Task: estimate the r2SCAN result for trigonal Sr₃Cu₂TaO₉ (space group P3̄m1).
Answer: ωp 1.92 eV, vF,rms 2.22 ×10⁵ m/s, ρ·λ 32.3 ×10⁻¹⁶ Ω m², plasma frequency along the direction where it is lowest 1.79 eV, max. plasma freq. 1.98 eV and ρλ product along the best axis 30.7 ×10⁻¹⁶ Ω m²

Task: estimate the DD-PBE0 result for a substitutional phosphorus impurity at the aluminum site in β-dialuminium titanium pentaoxide (space group Cmcm) (on 1 of 12 sublattice sites).
Answer: calculated energy of the lowest unoccupied state relative to the highest occupied state 3.413 eV